formula & symmetry & theory & result \\
\hline
GaGe3As & R-3m & r2SCAN+D4 & minimum VB1–VB2 splitting over states near the VBM 0.00 eV; m$_h$* along the lightest direction 0.26 m_e; hole effective mass in the heaviest direction 0.44 m_e; splitting between the top two valence bands at the VBM 0.00 eV; mean effective mass m* of the heavier charge carrier 0.30 m_e; contrast between electron and hole directions 6.0 \\
LiI·H$_2$O & Pmma & r2SCAN+D4 & minimum VB1–VB2 splitting over states near the VBM 0.00 eV; m$_h$* along the lightest direction 0.63 m_e; hole effective mass in the heaviest direction 3.22 m_e; splitting between the top two valence bands at the VBM 0.00 eV; valence-band effective mass ratio of the heaviest to the lightest in-plane direction 5.1; hole effective mass along the lightest in-plane direction 0.63 m_e \\